[r2SCAN meta-GGA] Y2H3 in F-43m: crystallographic density D_x = 4.27 g/cm^3, cohesive energy (E_coh) = 3.72 eV/atom, N(E_F) = 0.306 per eV per atom